First-principles data

At the r²SCAN+rVV10 level, monolayer α-In2Se3 (octahedral In down) on Au(100) shows an unrelaxed W_sep of 0.788 J m⁻², an interface distance d of 2.44 Å, a contact work function of 5.17 eV and a sheet-induced vacuum level shift of -1.27 eV.
At the r²SCAN level, GeSi₃ (R3̄, no. 148) (-0.5% [0001] uniaxial strain) shows a density of states N(E) averaged over approximately E_F ± 0.2 eV of 0.073 states/eV per atom, an energy difference ΔE with respect to the unstrained lattice of 0.279 meV per atom and a uniaxial normal stress (compression negative) of -0.873 GPa.